Compound	Symmetry	Theory	Result
MnFeCd	Pnma, No. 62	GGA-PBEsol	cell volume 173.1 Å³; number of atoms in the cell 12
Mg$_3$Zn$_4$S$_2$Se$_5$	R3m, No. 160	GGA-PBE	cell volume V (hexagonal axes, 42 atoms) 1004 Å³
Ba$_2$YInAg$_2$S$_2$Se$_4$	C2/m, No. 12	r²SCAN	conventional cell volume 618.2 Å³; number of formula units Z 2
Na2O	Fm-3m	HSE	unit cell volume 168.1 Å³; number of atoms in the cell 12; volume per atom 14.01 Å³
Tl$_2$Cu$_2$HfSe$_4$	C2/m, No. 12	SevenNet-0 (machine-learned potential)	unit-cell volume (Z = 2) 431.3 Å³
CaZrSi$_2$O$_7$	C2, No. 5	GGA-PBEsol	unit cell volume (22 atoms) 272.5 Å³; volume per atom 12.39 Å³
SrPdGa	Pnma, No. 62	r²SCAN	cell volume V 267.7 Å³; number of formula units Z 4
TiSHBr	R3m	r2SCAN+D3(BJ)	unit cell volume (hexagonal axes, Z = 3) 187.2 Å³
YPdZnAl	F$\bar{4}$3m, No. 216	GGA-PBE	unit cell volume (16 atoms) 292.7 Å³
AlB$_3$P$_4$	P$\bar{4}$3m, No. 215	PET-OMAD-S (machine-learned potential)	unit cell volume (8 atoms) 109.5 Å³
Rb$_2$PbI$_4$	C2/m, No. 12	r²SCAN	volume of the unit cell (Z = 2) 646.1 Å³
B2 nickel monoaluminide	Pm$\bar{3}$m, No. 221	DFT-LDA	unit cell volume 22.73 Å³; number of formula units Z 1; volume per atom 11.37 Å³
YCuAs	P6$_3$/mmc, No. 194	r²SCAN	cell volume 113.3 Å³; number of atoms in the cell 6; volume per atom 18.89 Å³
MgCd$_6$S$_7$	R3m, No. 160	PET-OMAD-S (machine-learned potential)	cell volume V (hexagonal axes, 42 atoms) 1026 Å³
CoPtPd$_2$Si$_5$	P3m1, No. 156	GGA-PBEsol	volume of the conventional unit cell (Z = 1) 135.7 Å³
CuZn(OH)$_4$	Pc, No. 7	r2SCAN+rVV10	cell volume V 165.2 Å³; number of atoms in the cell 20
CaZn$_3$O$_4$	P$\bar{4}$3m, No. 215	rigid-ion Morse (force field)	conventional cell volume (8 atoms) 105.0 Å³
PtSnS$_4$	C2/m, No. 12	DFT-LDA	cell volume (Z = 2) 236.6 Å³
Sc2OSe2	Pnma	r²SCAN	cell volume V (Z = 4) 374.2 Å³
L12 scandium trialuminide	-	optB88-vdW	unit cell volume (Z = 1) 69.04 Å³
Ni$_2$InO$_4$	Fd$\bar{3}$m, No. 227	r²SCAN	volume of the unit cell 612.1 Å³; number of formula units Z 8
Ta6Cr5Mn	Immm	r²SCAN	cell volume (24 atoms) 353.5 Å³
CdVO$_3$	Pnma, No. 62	r2SCAN+U	unit-cell volume 268.8 Å³; number of atoms in the cell 20; volume per atom 13.44 Å³
LiMgPd	P4mm, No. 99	r²SCAN	unit cell volume 98.40 Å³; number of atoms in the cell 6